DFT results

## Au3Be–a-ZrO2 interface
r2SCAN results
remark: a learned potential made the glass; this method failed a lab check: effective work function on HfO₂
effective work function (EWF): 4.134 eV